Calculated properties

We ran r2SCAN meta-GGA on Ag2HgGeS4 (I-42m) and found that its Vzz at the S nucleus is 12.3 ×10²¹ V/m², its quadrupole asymmetry parameter for sulfur is 0.71, its magnitude of CQ(S) is 20.7 MHz and its highest S NQR frequency is 11.2 MHz. We ran r2SCAN meta-GGA on orthorhombic Sr2YAlS5 (Cmc2_1) and found that its Vzz at the Y nucleus is 1.08 ×10²¹ V/m², its quadrupole asymmetry parameter for yttrium is 0.72, its Vzz at the Al nucleus is -1.71 ×10²¹ V/m², its quadrupole asymmetry parameter for aluminum is 0.65, its magnitude of CQ(Al) is 6.07 MHz and its highest Al NQR frequency is 1.70 MHz. We ran r2SCAN meta-GGA on Ag2Au9Zn (P4/mmm) and found that its Vzz at the Ag nucleus is 0.27 ×10²¹ V/m², its quadrupole asymmetry parameter for silver is 0.00, its Vzz at the Zn nucleus is -0.46 ×10²¹ V/m², its quadrupole asymmetry parameter for zinc is 0.00, its magnitude of CQ(Zn) is 1.37 MHz and its highest Zn NQR frequency is 0.411 MHz. When tetragonal Ca2La2Rh (P4/mmm) is calculated with r2SCAN meta-GGA, the Vzz at the La nucleus is 2.41 ×10²¹ V/m², the quadrupole asymmetry parameter for lanthanum is 0.10, the magnitude of CQ(La) is 12.0 MHz, the highest La NQR frequency is 2.57 MHz, the Vzz at the Rh nucleus is -16.5 ×10²¹ V/m² and the quadrupole asymmetry parameter for rhodium is 0.00. We ran r2SCAN meta-GGA on tetragonal SrAcScO4 (I4mm) and found that its Vzz at the Sr nucleus is -7.08 ×10²¹ V/m², its quadrupole asymmetry parameter for strontium is 0.00, its magnitude of CQ(Sr) is 52.2 MHz, its highest Sr NQR frequency is 8.70 MHz, its Vzz at the Sc nucleus is 4.42 ×10²¹ V/m² and its quadrupole asymmetry parameter for scandium is 0.00. When La2TiN3 (C2/c) is calculated with r2SCAN meta-GGA, the Vzz at the Ti nucleus is -4.54 ×10²¹ V/m², the quadrupole asymmetry parameter for titanium is 0.62, the magnitude of CQ(Ti) is 27.1 MHz and the highest Ti NQR frequency is 5.57 MHz. We ran r2SCAN meta-GGA on tetragonal CaCu4Al2 (I4/mmm) and found that its Vzz at the Ca nucleus is -0.52 ×10²¹ V/m², its quadrupole asymmetry parameter for calcium is 0.00, its magnitude of CQ(Ca) is 0.513 MHz, its highest Ca NQR frequency is 0.110 MHz, its Vzz at the Cu nucleus is 2.05 ×10²¹ V/m² and its quadrupole asymmetry parameter for copper is 0.17. When monoclinic Rb2KYCl6 (P2_1/c) is calculated with r2SCAN+rVV10, the Vzz at the Rb nucleus is -1.77 ×10²¹ V/m², the quadrupole asymmetry parameter for rubidium is 0.43, the magnitude of CQ(Rb) is 5.72 MHz, the highest Rb NQR frequency is 2.95 MHz, the Vzz at the K nucleus is 0.52 ×10²¹ V/m² and the quadrupole asymmetry parameter for potassium is 0.47. We ran r2SCAN+rVV10 on tetragonal ordered Cs0.5Rb0.5InCl4 (I-4) and found that its Vzz at the Cs nucleus is -0.03 ×10²¹ V/m², its quadrupole asymmetry parameter for cesium is 0.00, its magnitude of CQ(Cs) is 0.0025 MHz, its highest Cs NQR frequency is 0.0005 MHz, its Vzz at the Rb nucleus is 0.102 ×10²¹ V/m² and its quadrupole asymmetry parameter for rubidium is 0.00. When orthorhombic CaCo5P3 (Cmcm) is calculated with r2SCAN meta-GGA, the Vzz at the Ca nucleus is -0.20 ×10²¹ V/m², the quadrupole asymmetry parameter for calcium is 0.19, the magnitude of CQ(Ca) is 0.199 MHz and the highest Ca NQR frequency is 0.043 MHz. When hexagonal TlScTe2 (P6_3/mmc) is calculated with r2SCAN+rVV10, the Vzz at the Te nucleus is 3.42 ×10²¹ V/m² and the quadrupole asymmetry parameter for tellurium is 0.00. We ran r2SCAN+U on orthorhombic SrCaFe2O5 (Pna2_1) and found that its Vzz at the Sr nucleus is 4.22 ×10²¹ V/m², its quadrupole asymmetry parameter for strontium is 0.33, its magnitude of CQ(Sr) is 31.1 MHz, its highest Sr NQR frequency is 5.14 MHz, its Vzz at the Ca nucleus is 2.59 ×10²¹ V/m² and its quadrupole asymmetry parameter for calcium is 0.23. When orthorhombic FrBeF3 (Pnma) is calculated with r2SCAN meta-GGA, the Vzz at the Fr nucleus is 18.4 ×10²¹ V/m², the quadrupole asymmetry parameter for francium is 0.39, the Vzz at the Be nucleus is -0.35 ×10²¹ V/m², the quadrupole asymmetry parameter for beryllium is 0.63, the magnitude of CQ(Be) is 0.451 MHz and the highest Be NQR frequency is 0.240 MHz. When orthorhombic BaNiNpS3 (Cmcm) is calculated with r2SCAN meta-GGA, the Vzz at the Ba nucleus is -4.61 ×10²¹ V/m², the quadrupole asymmetry parameter for barium is 0.46, the magnitude of CQ(Ba) is 26.3 MHz, the highest Ba NQR frequency is 13.6 MHz, the Vzz at the Ni nucleus is -1.96 ×10²¹ V/m² and the quadrupole asymmetry parameter for nickel is 0.41. We ran r2SCAN+rVV10 on tetragonal BaSr2GeO (P4/mmm) and found that its Vzz at the Ba nucleus is -10.8 ×10²¹ V/m², its quadrupole asymmetry parameter for barium is 0.00, its magnitude of CQ(Ba) is 61.4 MHz, its highest Ba NQR frequency is 30.7 MHz, its Vzz at the Sr nucleus is -9.08 ×10²¹ V/m² and its quadrupole asymmetry parameter for strontium is 0.03. When monoclinic ordered Y2Te0.5Se2.5 (C2/m) is calculated with r2SCAN+rVV10, the Vzz at the Te nucleus is -6.75 ×10²¹ V/m² and the quadrupole asymmetry parameter for tellurium is 0.97. When Li2PbTa2O7 (I4/mmm) is calculated with r2SCAN meta-GGA, the Vzz at the Li nucleus is 0.23 ×10²¹ V/m², the quadrupole asymmetry parameter for lithium is 0.00, the magnitude of CQ(Li) is 0.222 MHz, the highest Li NQR frequency is 0.111 MHz, the Vzz at the Pb nucleus is 5.01 ×10²¹ V/m² and the quadrupole asymmetry parameter for lead is 0.00. We ran r2SCAN meta-GGA on Ga2Al2Sb2O9 (Pbam) and found that its Vzz at the Ga nucleus is -5.56 ×10²¹ V/m², its quadrupole asymmetry parameter for gallium is 0.41, its magnitude of CQ(Ga) is 23.0 MHz, its highest Ga NQR frequency is 11.8 MHz, its Vzz at the Al nucleus is -0.69 ×10²¹ V/m² and its quadrupole asymmetry parameter for aluminum is 0.71. We ran r2SCAN meta-GGA on orthorhombic VFeAl12 (Amm2) and found that its Vzz at the V nucleus is -0.47 ×10²¹ V/m², its quadrupole asymmetry parameter for vanadium is 0.87, its magnitude of CQ(V) is 0.588 MHz, its highest V NQR frequency is 0.116 MHz, its Vzz at the Fe nucleus is -3.22 ×10²¹ V/m² and its quadrupole asymmetry parameter for iron is 0.24. We ran r2SCAN+rVV10 on CsBaPS4 (Pnma) and found that its Vzz at the Cs nucleus is -6.04 ×10²¹ V/m², its quadrupole asymmetry parameter for cesium is 0.66, its magnitude of CQ(Cs) is 0.501 MHz, its highest Cs NQR frequency is 0.102 MHz, its Vzz at the Ba nucleus is -5.89 ×10²¹ V/m² and its quadrupole asymmetry parameter for barium is 0.41. We ran r2SCAN+rVV10 on orthorhombic Cs2BeSe2 (Cmmm) and found that its Vzz at the Cs nucleus is 2.37 ×10²¹ V/m², its quadrupole asymmetry parameter for cesium is 0.60, its magnitude of CQ(Cs) is 0.196 MHz, its highest Cs NQR frequency is 0.041 MHz, its Vzz at the Be nucleus is -1.29 ×10²¹ V/m² and its quadrupole asymmetry parameter for beryllium is 0.00. When tetragonal Fr3PoF8 (I-42m) is calculated with r2SCAN meta-GGA, the Vzz at the Po nucleus is -7.81 ×10²¹ V/m² and the quadrupole asymmetry parameter for polonium is 0.00. We ran r2SCAN+U on tetragonal cobaltous fluoride (P4_2/mnm) and found that its Vzz at the Co nucleus is -9.84 ×10²¹ V/m², its quadrupole asymmetry parameter for cobalt is 0.05, its magnitude of CQ(Co) is 100 MHz, its highest Co NQR frequency is 21.4 MHz, its Vzz at the F nucleus is -7.06 ×10²¹ V/m² and its quadrupole asymmetry parameter for fluorine is 0.51. When orthorhombic Nb3Be3Ga2 (Cmcm) is calculated with r2SCAN meta-GGA, the Vzz at the Ga nucleus is -5.61 ×10²¹ V/m², the quadrupole asymmetry parameter for gallium is 0.71, the magnitude of CQ(Ga) is 23.2 MHz and the highest Ga NQR frequency is 12.5 MHz. We ran r2SCAN+rVV10 on RbTlZrTe3 (P21/m) and found that its Vzz at the Rb nucleus is 3.19 ×10²¹ V/m², its quadrupole asymmetry parameter for rubidium is 0.70, its magnitude of CQ(Rb) is 10.3 MHz, its highest Rb NQR frequency is 5.56 MHz, its Vzz at the Tl nucleus is -6.64 ×10²¹ V/m² and its quadrupole asymmetry parameter for thallium is 0.51. When orthorhombic TiNbSn (Cmcm) is calculated with r2SCAN meta-GGA, the Vzz at the Ti nucleus is -2.69 ×10²¹ V/m², the quadrupole asymmetry parameter for titanium is 0.74, the magnitude of CQ(Ti) is 16.0 MHz, the highest Ti NQR frequency is 3.24 MHz, the Vzz at the Nb nucleus is 6.00 ×10²¹ V/m² and the quadrupole asymmetry parameter for niobium is 0.07. When tetragonal AgHg2InTe4 (I-42m) is calculated with r2SCAN+rVV10, the Vzz at the Te nucleus is -18.5 ×10²¹ V/m² and the quadrupole asymmetry parameter for tellurium is 0.60. We ran r2SCAN+U on triclinic Rb2Pu3O8(SeO3)2 (P-1) and found that its Vzz at the Rb nucleus is -3.61 ×10²¹ V/m², its quadrupole asymmetry parameter for rubidium is 0.43, its magnitude of CQ(Rb) is 11.6 MHz, its highest Rb NQR frequency is 6.00 MHz, its Vzz at the Se nucleus is -34.9 ×10²¹ V/m² and its quadrupole asymmetry parameter for selenium is 0.06. When rhombohedral Ta3VMoSe10 (R3m) is calculated with r2SCAN+rVV10, the Vzz at the V nucleus is -6.06 ×10²¹ V/m², the quadrupole asymmetry parameter for vanadium is 0.00, the magnitude of CQ(V) is 7.62 MHz, the highest V NQR frequency is 1.63 MHz, the Vzz at the Mo nucleus is -8.18 ×10²¹ V/m² and the quadrupole asymmetry parameter for molybdenum is 0.00. We ran r2SCAN meta-GGA on tetragonal Cs2K2TeO5 (P4_2/mnm) and found that its Vzz at the K nucleus is 2.76 ×10²¹ V/m², its quadrupole asymmetry parameter for potassium is 0.70, its magnitude of CQ(K) is 4.02 MHz, its highest K NQR frequency is 2.17 MHz, its Vzz at the Te nucleus is 3.96 ×10²¹ V/m² and its quadrupole asymmetry parameter for tellurium is 0.37. When Ta5Zn (P4/mmm) is calculated with r2SCAN meta-GGA, the Vzz at the Zn nucleus is -0.55 ×10²¹ V/m², the quadrupole asymmetry parameter for zinc is 0.00, the magnitude of CQ(Zn) is 1.64 MHz and the highest Zn NQR frequency is 0.491 MHz. We ran r2SCAN meta-GGA on tetragonal CrAu12Zn3 (P4/mmm) and found that its Vzz at the Cr nucleus is -0.03 ×10²¹ V/m².